First-principles data

CoBrF [C2/m]; r2SCAN+U+rVV10; effective mass of electrons along the crystallographic b axis 8.3 mₑ
NiPtCl₆ [P-31c]; r2SCAN+U+rVV10; electron effective mass in the ab plane 6.2 mₑ; conduction-band effective mass along c 3.0 mₑ
Y₄O(NO₃)(OH)₉ [P2₁]; DFT (r2SCAN); electron effective mass along [100] 17 mₑ
RaSnTeO6 [P312]; DFT (r2SCAN); electron effective mass in the ab plane 0.39 mₑ; conduction-band effective mass along c 0.51 mₑ
KNaEuTaO5 [P4/nmm]; DFT (r2SCAN); electron effective mass in the ab plane 8.6 mₑ
LiCaSb [Pnma]; DFT (r2SCAN); effective mass of electrons along the crystallographic b axis 0.29 mₑ; conduction-band effective mass along c 0.65 mₑ; electron effective mass along [100] 1.1 mₑ
ErMo₂SbO₉ [C2/c]; DFT (r2SCAN); me* (18° from [001]) 1.9 mₑ; effective mass of electrons along the crystallographic b axis 3.2 mₑ; effective mass of conduction electrons along a direction inclined 18° to the reciprocal lattice vector a* 3.5 mₑ
LuGeO₃Cl [C2/m]; DFT (r2SCAN); effective mass of electrons at an angle of 9° to the crystallographic a axis 0.43 mₑ; effective mass of electrons along the crystallographic b axis 0.47 mₑ; electron mass 9° off the ab-plane normal 0.70 mₑ
C₁₃H₁₀F₂N₂O₃ [P-1]; r2SCAN+rVV10; electron effective mass me* at 31° to [11−1] 2.9 mₑ; electron effective mass me* at 10° to [011] 6.2 mₑ; effective mass of conduction electrons along a direction inclined 9° to the reciprocal lattice vector a* 21 mₑ
KTl₂PO₄ [Pmn2₁]; r2SCAN+rVV10; electron effective mass along [100] 0.28 mₑ; effective mass of electrons along the crystallographic b axis 0.82 mₑ; conduction-band effective mass along c 1.1 mₑ
Li₃AgU₂Te₆ [C2/m]; r2SCAN+rVV10; effective mass of electrons at an angle of 2° to the crystallographic a axis 1.6 mₑ; effective mass of electrons along the crystallographic b axis 3.7 mₑ; electron mass 2° off the ab-plane normal 9.9 mₑ
SrZnOSe [P212121]; DFT (r2SCAN); effective mass of electrons along the crystallographic b axis 0.25 mₑ; conduction-band effective mass along c 0.26 mₑ; electron effective mass along [100] 0.28 mₑ